Calculated properties

r2SCAN+U gives GdGaTiO₅ (#55) a ΔE_f of -3.17 eV atom⁻¹.